First-principles data

With r2SCAN, we obtain for Ag₃Au₂In₂ [C2/m] a PDOS(EF) of silver 4d orbitals per eV per atom of Ag of 0.044, a PDOS(EF) of gold 5d orbitals per eV per atom of Au of 0.073, a PDOS(EF) of indium 5s orbitals per eV per atom of In of 0.12 and a PDOS(EF) of indium 5p orbitals per eV per atom of In of 0.38.